Calculated properties

UAc2O6 (Immm)
functional: r²SCAN
r²SCAN bandgap excluding SOC: 1.90 eV

WN (Pm-3m)
functional: r²SCAN
W 5d electron count per atom (filled states): 4.2
band center ε_5d − E_F of occupied W states: -3.93 eV
N 2p electron count per atom (filled states): 4.1
band center ε_2p − E_F of occupied N states: -5.06 eV

Ti5ZrN6 (C2/m)
functional: r²SCAN
450 nm reflectance: 17 %
550 nm reflectance: 73 %
633 nm reflectance: 86 %
650 nm reflectance: 87 %

CdZnHf10 (I4/mmm)
functional: vdW-DF3-opt1
density of states within about 0.4 eV of the Fermi energy: 1.104 states/eV per atom